Calculated properties

MgZn2Cl6 (magnesium zinc chloride) [No. 12]
functional: HSE06+D3(BJ)
cell volume: 378.4 Å³
number of atoms in the cell: 18

SrNiPdSn2 intermetallic [No. 129]
functional: r²SCAN
unit cell volume: 221.9 Å³
number of atoms in the cell: 10
volume per atom: 22.19 Å³

Br2ClCsGe [No. 8]
functional: GGA-PBE
unit cell volume: 365.7 Å³
number of atoms in the cell: 10
volume per atom: 36.57 Å³

CMn4NZn2 [No. 164]
functional: r²SCAN
volume of the conventional unit cell: 92.64 Å³
number of atoms in the cell: 8
volume per atom: 11.58 Å³

Zr2MnCu [Immm]
functional: GGA-PBEsol
volume of the conventional unit cell (32 atoms): 516.2 Å³

GeHfPdSi [No. 31]
functional: PET-OMat-S (machine-learned potential)
cell volume V: 141.0 Å³
number of atoms in the cell: 8
volume per atom: 17.62 Å³

AlAs2In2N [No. 119]
functional: r2SCAN+rVV10
conventional cell volume (Z = 2): 259.2 Å³

As4Co4Fe2MnTa [No. 6]
functional: GGA-PBEsol
volume of the unit cell: 150.1 Å³
number of atoms in the cell: 12